compound	space group	system	theory	remark	result
Ba3In2O5Cl2	I4/mmm	electrons	HSE06 with spin–orbit coupling	-	highest power factor over relaxation time (300 K) 2.7 ×10¹⁰ W/(m K² s); highest power factor over relaxation time (600 K) 7.5 ×10¹⁰ W/(m K² s); highest power factor over relaxation time (900 K) 12 ×10¹⁰ W/(m K² s)
KCa(CO3)F	P-6m2	electrons in the conduction band	r2SCAN with spin–orbit coupling	-	highest power factor over relaxation time (300 K) 3.3 ×10¹⁰ W/(m K² s); highest power factor over relaxation time (600 K) 9.2 ×10¹⁰ W/(m K² s); highest power factor over relaxation time (900 K) 17 ×10¹⁰ W/(m K² s)
AgCuIn2S4	I-42m	holes	HSE06 with spin–orbit coupling	-	highest power factor over relaxation time (300 K) 14 ×10¹⁰ W/(m K² s); highest power factor over relaxation time (600 K) 42 ×10¹⁰ W/(m K² s); highest power factor over relaxation time (900 K) 67 ×10¹⁰ W/(m K² s)
Y2MgPtO6	P2_1/c	holes	HSE06 with spin–orbit coupling	-	highest power factor over relaxation time (300 K) 5.5 ×10¹⁰ W/(m K² s); highest power factor over relaxation time (600 K) 11 ×10¹⁰ W/(m K² s); highest power factor over relaxation time (900 K) 13 ×10¹⁰ W/(m K² s)
ZnIn2SeS3	P2/m	electrons	r2SCAN with spin–orbit coupling	-	highest power factor over relaxation time (with a coefficient of at least 100 microvolt per K, 300 K) 1.8 ×10¹⁰ W/(m K² s); highest power factor over relaxation time (with a coefficient of at least 100 microvolt per K, 600 K) 23 ×10¹⁰ W/(m K² s)
orthorhombic antiperovskite Ca3SiO	Pnma	holes	r2SCAN with spin–orbit coupling	The undoped crystal's own electrons and holes change the coefficient by 10 μV/K or more up to 10¹⁸ per cm³ at 600 K and up to 10¹⁹ at 900 K, and the second set's often at heavier doping and lower temperature too. Those values hang on the gap, and on giving electrons and holes the same relaxation time. r2SCAN usually makes a gap too narrow. HSE06 gives these bands a gap of 0.62 eV	highest power factor over relaxation time (600 K) 23 ×10¹⁰ W/(m K² s); highest power factor over relaxation time (900 K) 40 ×10¹⁰ W/(m K² s)
Zn3GeF8	Cm	electrons in the conduction band	HSE06 with spin–orbit coupling	-	highest power factor over relaxation time (300 K) 12 ×10¹⁰ W/(m K² s); highest power factor over relaxation time (600 K) 24 ×10¹⁰ W/(m K² s); highest power factor over relaxation time (900 K) 31 ×10¹⁰ W/(m K² s)
CuGaO2	Pna2_1	electrons in the conduction band	HSE06 with spin–orbit coupling	-	highest power factor over relaxation time (300 K) 3.0 ×10¹⁰ W/(m K² s); highest power factor over relaxation time (600 K) 8.5 ×10¹⁰ W/(m K² s); highest power factor over relaxation time (900 K) 15 ×10¹⁰ W/(m K² s)
SrLaGa3O7	Cmm2	holes	r2SCAN with spin–orbit coupling	-	highest power factor over relaxation time (300 K) 7.0 ×10¹⁰ W/(m K² s)
SrCa3Hf4O12	Pm	electrons in the conduction band	r2SCAN with spin–orbit coupling	-	highest power factor over relaxation time (with a coefficient of at least 100 microvolt per K, 300 K) 6.7 ×10¹⁰ W/(m K² s)
Ag2BiScS4	P2/m	holes	r2SCAN with spin–orbit coupling	The undoped crystal's own electrons and holes change the coefficient by 10 μV/K or more up to 10¹⁸ per cm³ at 900 K, and the second set's often at heavier doping and lower temperature too. Those values hang on the gap, and on giving electrons and holes the same relaxation time. r2SCAN usually makes a gap too narrow. HSE06 gives these bands a gap of 1.15 eV	highest power factor over relaxation time (300 K) 25 ×10¹⁰ W/(m K² s); highest power factor over relaxation time (600 K) 60 ×10¹⁰ W/(m K² s); highest power factor over relaxation time (900 K) 88 ×10¹⁰ W/(m K² s)
Cu2SnO3	Imm2	holes	r2SCAN with spin–orbit coupling	The undoped crystal's own electrons and holes change the coefficient by 10 μV/K or more up to 10²¹ per cm³ at 300 K, up to 10²¹ at 600 K and up to 10²¹ at 900 K, and the second set's often at heavier doping and lower temperature too. Those values, of which some even have their sign reversed, hang on the overlap, and on giving electrons and holes the same relaxation time. r2SCAN can close a real gap. HSE06 gives these bands no gap	highest power factor over relaxation time (300 K) 4.5 ×10¹⁰ W/(m K² s); highest power factor over relaxation time (600 K) 4.6 ×10¹⁰ W/(m K² s); highest power factor over relaxation time (900 K) 1.1 ×10¹⁰ W/(m K² s)
cubic BaZrO3	Pm-3m	holes	HSE06 with spin–orbit coupling	-	highest power factor over relaxation time (300 K) 35 ×10¹⁰ W/(m K² s); highest power factor over relaxation time (600 K) 67 ×10¹⁰ W/(m K² s); highest power factor over relaxation time (900 K) 92 ×10¹⁰ W/(m K² s)
CuIn3P2Te2	P-4m2	holes	r2SCAN with spin–orbit coupling	The undoped crystal's own electrons and holes change the coefficient by 10 μV/K or more up to 10¹⁹ per cm³ at 600 K and up to 10¹⁹ at 900 K, and the second set's often at heavier doping and lower temperature too. Those values, of which some even have their sign reversed, hang on the gap, and on giving electrons and holes the same relaxation time. r2SCAN usually makes a gap too narrow. HSE06 gives these bands a gap of 0.66 eV	highest power factor over relaxation time (with a coefficient of at least 100 microvolt per K, 300 K) 6.7 ×10¹⁰ W/(m K² s)
C12H16Br2N2Na2O7S2	C2	holes	r2SCAN with spin–orbit coupling	The holes are so heavy that they may hop rather than move in bands, which the calculation assumes	highest power factor over relaxation time (300 K) 1.8 ×10¹⁰ W/(m K² s); highest power factor over relaxation time (600 K) 1.0 ×10¹⁰ W/(m K² s); highest power factor over relaxation time (900 K) 0.71 ×10¹⁰ W/(m K² s)
SrCaMgAs2	Cmc2_1	holes	r2SCAN with spin–orbit coupling	-	highest power factor over relaxation time (300 K) 3.3 ×10¹⁰ W/(m K² s); highest power factor over relaxation time (600 K) 9.9 ×10¹⁰ W/(m K² s); highest power factor over relaxation time (900 K) 20 ×10¹⁰ W/(m K² s)
ordered Mg0.75Cd0.25O	Pmn2_1	electrons in the conduction band	HSE06 with spin–orbit coupling	-	highest power factor over relaxation time (300 K) 2.4 ×10¹⁰ W/(m K² s); highest power factor over relaxation time (600 K) 6.8 ×10¹⁰ W/(m K² s); highest power factor over relaxation time (900 K) 12 ×10¹⁰ W/(m K² s)
double perovskite Ba2YTaO6	Fm-3m	electrons in the conduction band	r2SCAN with spin–orbit coupling	-	highest power factor over relaxation time (with a coefficient of at least 100 microvolt per K, 300 K) 18 ×10¹⁰ W/(m K² s)
Ca4YO(BO3)3	Cm	electrons in the conduction band	r2SCAN with spin–orbit coupling	-	highest power factor over relaxation time (with a coefficient of at least 100 microvolt per K, 300 K) 3.6 ×10¹⁰ W/(m K² s)
NbSbO4	Pna2_1	holes	HSE06 with spin–orbit coupling	-	highest power factor over relaxation time (300 K) 11 ×10¹⁰ W/(m K² s); highest power factor over relaxation time (600 K) 24 ×10¹⁰ W/(m K² s); highest power factor over relaxation time (900 K) 32 ×10¹⁰ W/(m K² s)
NaBS2O8	P2/c	holes	HSE06 with spin–orbit coupling	The holes are so heavy that they may hop rather than move in bands, which the calculation assumes	highest power factor over relaxation time (300 K) 4.9 ×10¹⁰ W/(m K² s); highest power factor over relaxation time (600 K) 7.0 ×10¹⁰ W/(m K² s); highest power factor over relaxation time (900 K) 7.8 ×10¹⁰ W/(m K² s)
Sr2Sb2O7	Imma	electrons	r2SCAN with spin–orbit coupling	-	highest power factor over relaxation time (300 K) 2.4 ×10¹⁰ W/(m K² s); highest power factor over relaxation time (600 K) 6.6 ×10¹⁰ W/(m K² s); highest power factor over relaxation time (900 K) 12 ×10¹⁰ W/(m K² s)
CaWO4	I4_1/a	holes	HSE06 with spin–orbit coupling	-	highest power factor over relaxation time (300 K) 18 ×10¹⁰ W/(m K² s); highest power factor over relaxation time (600 K) 30 ×10¹⁰ W/(m K² s); highest power factor over relaxation time (900 K) 33 ×10¹⁰ W/(m K² s)
Mg2HgSe3	Cc	electrons in the conduction band	HSE06 with spin–orbit coupling	-	highest power factor over relaxation time (300 K) 1.7 ×10¹⁰ W/(m K² s); highest power factor over relaxation time (600 K) 4.6 ×10¹⁰ W/(m K² s); highest power factor over relaxation time (900 K) 8.2 ×10¹⁰ W/(m K² s)